Crystal; Space group; Case; Theory; Remark; Result
Bi3.571Sb0.429GeTe7; P-3m1; substitutionally disordered alloy; HSE06 hybrid DFT; -; calculated band gap E_g 0.9 eV
Tl3InO6; R-3; -; r2SCAN meta-GGA; -; "V_zz(Tl) -12.3 ×10²¹ V/m²; Tl quadrupolar asymmetry parameter η_Q 0.75"
antimonene monolayer/TaN(100) interface; -; -; r2SCAN+rVV10 with HSE06 band edges; "the sheet didn't stay whole; this method failed a lab check: a barrier's change between two contacts, against spectra"; "n-type Schottky barrier 0.825 eV; p-type Schottky barrier 0.644 eV"
Sr3Ga3N5; P-1; at 300 K; r2SCAN meta-GGA; -; "κ_lat 3.7 W/mK; lattice thermal conductivity without isotope scattering 3.7 W/mK; lattice thermal conductivity κ_L for 100 nm grains 2.3 W/mK; phonon thermal diffusivity 1.7 mm²/s; isochoric heat capacity Cv 2.20 MJ/(m³ K); heat-capacity-weighted phonon–phonon linewidth in per cent of frequency 2.0"
P-3m1 SrMg2Bi2(0001)/P-3m1 CaMg2Bi2(0001) junction, coincidence cell 2; -; -; r2SCAN+rVV10; -; "ideal work of separation (W_sep) 1.28 J m⁻²; minimum atom–atom distance between film and substrate 2.96 Å; interfacial dipole -0.0707 eV"
Ba2SrCo2O6; R-3m; -; r2SCAN+U; -; "E_above_hull 80 meV per atom; density 4.84 g/cc"
wolframite-type scandium tantalate; P2/c; Ta-on-Sc antisite defect (Ta_{Sc}); HSE06 hybrid DFT; further charges may be stable; "zero-phonon transition energy for hole capture by the q = +1 defect 4.56 eV; relaxation energy for hole capture in charge state +1 0.89 eV; mean phonon energy ħω for hole capture at q = +1 91 meV; lower bound on the Huang–Rhys factor S for hole capture in charge state +1 9.8; classical barrier for nonradiative hole capture in charge state +1 3.78 eV; vertical emission energy for radiative hole capture by the +1 state 3.67 eV"
SnSi3GeO9; C2; -; HSE06 hybrid DFT; -; "aggregate compressional wave velocity V_P 6.841 km/s; isotropic aggregate V_S 3.897 km/s; Debye temperature from elastic constants 568.0 K"
Sc3NiCu2Zn3; P-62m; -; r2SCAN meta-GGA; -; "NN Ni–Zn separation 2.47 Å; NN Cu–Zn separation 2.58 Å; NN Sc–Ni separation 2.70 Å"
Fe16SiC4; C2/m; -; r2SCAN meta-GGA; -; "local magnetic moment on Si -0.12 μB; local magnetic moment on C -0.16 μB"
Sc2ZnO4; R3m; -; DFT (PBEsol); -; "harmonic mean of the directional hole effective masses 1.032 m₀; shear modulus (VRH average) 57.53 GPa; polycrystalline Young's modulus (Hill) 154.4 GPa; C11 265.9 GPa; C12 162.4 GPa"
In4Se3; Pnnm; -; HSE06 hybrid DFT; -; V/N 29 Å³/atom